## HgC2Se2 in Pc
PET-OMAD-S (machine-learned potential) results
conventional cell volume: 269.1 Å³
number of formula units Z: 2

## TaCo2Al5 in I4/mmm
r2SCAN+rVV10 results
unit-cell volume (Z = 2): 214.6 Å³
volume per atom: 13.41 Å³

## YAlSi in I41md
DFT-r2SCAN results
volume of the unit cell: 243.6 Å³
number of formula units Z: 4
volume per atom: 20.30 Å³

## TlAgHgS2 in C2/m
r2SCAN+rVV10 results
volume of the conventional unit cell: 491.4 Å³
number of formula units Z: 4

## Ta3Mn2Ag in P4/mmm
SG4 results
unit cell volume (Z = 1): 90.58 Å³

## TiNBr in R-3m
r2SCAN+rVV10 results
conventional cell volume (hexagonal axes): 290.2 Å³
number of atoms in the cell: 18
volume per atom: 16.12 Å³

## MnFe in Pm-3m
DFT-r2SCAN results
unit cell volume: 23.52 Å³
number of formula units Z: 1

## C2H4S2 in Pna21
r2SCAN+D3(BJ) results
volume of the conventional unit cell (Z = 4): 437.4 Å³

## MgCdSe2 in R-3m
PET-MAD-S 1.6 (machine-learned potential) results
cell volume V (hexagonal axes): 260.7 Å³
number of formula units Z: 3

## Ni2Ag3Cu2Ga in Pmmm
PET-OMat-S (machine-learned potential) results
unit cell volume (Z = 1): 112.5 Å³

## Ta3Mn2 in I4/mmm
DFT-r2SCAN results
unit cell volume: 149.4 Å³
number of atoms in the cell: 10

## AgInS2 in Amm2
SevenNet-l3i5 (machine-learned potential) results
volume of the conventional unit cell (Z = 8): 817.4 Å³
volume per atom: 25.54 Å³